YGa7N8 (Cmmm) was studied in DFT (PBEsol), where its volume of the conventional unit cell (32 atoms) equals 322.5 Å³.
Within SG4, rhombohedral MoTiC (R-3m) is found to have a cell volume (hexagonal axes) of 223.6 Å³ and a number of atoms in the cell of 18.
BaTi2O5 (Pnma) was studied in PET-MAD-S 1.6 (machine-learned potential), where its cell volume (Z = 4) equals 440.6 Å³ and its volume per atom equals 13.77 Å³.
Within r2SCAN meta-GGA, tetragonal Zn2TcTi3 (P4/mmm) is found to have a unit cell volume of 91.80 Å³ and a number of atoms in the cell of 6.
Within r2SCAN meta-GGA, tetragonal Sc4InY3Te4 (I4mm) is found to have a volume of the conventional unit cell of 616.1 Å³ and a number of atoms in the cell of 24.
Within r2SCAN meta-GGA, orthorhombic CoNbB2 (Pnma) is found to have a unit-cell volume of 151.7 Å³ and a number of formula units Z of 4.
K7Ag3O8 (P1) was studied in r2SCAN meta-GGA, where its unit cell volume (18 atoms) equals 338.2 Å³.
monoclinic ZrCu2Sr2S5 (C2/m) was studied in r2SCAN meta-GGA, where its volume of the conventional unit cell (Z = 2) equals 413.4 Å³ and its volume per atom equals 20.67 Å³.
triclinic Ga3Sr3N5 (P-1) was studied in r2SCAN meta-GGA, where its cell volume equals 337.0 Å³ and its number of formula units Z equals 2.
Within HSE06 hybrid DFT, Sr3Bi4O9 (Cc) is found to have a cell volume (64 atoms) of 1068 Å³.
rhombohedral Fe2BiScO6 (R3) was studied in PBE+U, where its unit-cell volume (hexagonal axes) equals 360.0 Å³ and its number of formula units Z equals 3.
trigonal AlGa2NSb2 (P3m1) was studied in MS-PBEl, where its conventional cell volume equals 141.4 Å³, its number of atoms in the cell equals 6 and its volume per atom equals 23.57 Å³.
cubic HfGe (Fm-3m) was studied in AM05, where its cell volume (Z = 4) equals 153.9 Å³ and its volume per atom equals 19.24 Å³.
Within r2SCAN meta-GGA, BeGaAl2GeN5 (C2221) is found to have a unit cell volume (40 atoms) of 405.6 Å³.
Within DFT (PBEsol), orthorhombic NbC (Cmcm) is found to have a unit cell volume (8 atoms) of 95.98 Å³ and a volume per atom of 12.00 Å³.
Within MACE-MPA-0 (machine-learned potential), tetragonal ZrSiO4 (P-4m2) is found to have a unit-cell volume (6 atoms) of 63.75 Å³ and a volume per atom of 10.62 Å³.
Within MS1, Tl5P3S3 (Pmm2) is found to have a unit cell volume (11 atoms) of 319.5 Å³.
Within PET-MAD-S 1.6 (machine-learned potential), tetragonal CuAg2NaI4 (P-42m) is found to have a unit cell volume of 278.5 Å³ and a number of formula units Z of 1.
orthorhombic Al2Ru4NbTi (Pmm2) was studied in DFT (PBEsol), where its volume of the unit cell equals 114.9 Å³ and its number of atoms in the cell equals 8.
Within DFT (PBEsol), trigonal PbSn2SeTe2 (P3m1) is found to have a conventional cell volume of 181.0 Å³, a number of formula units Z of 1 and a volume per atom of 30.16 Å³.
Within TM, tetragonal Al3Co4W (I4/mmm) is found to have a volume of the unit cell (Z = 2) of 191.2 Å³.
Within r2SCAN meta-GGA, triclinic CoMn3 (P-1) is found to have a unit cell volume (Z = 3) of 155.5 Å³.
Within DFT (PBEsol), orthorhombic GeSi3 (Cmcm) is found to have a unit cell volume of 330.3 Å³ and a number of atoms in the cell of 16.
tetragonal Al3Cu (P4/mmm) was studied in DFT (PBEsol), where its unit cell volume equals 58.77 Å³, its number of formula units Z equals 1 and its volume per atom equals 14.69 Å³.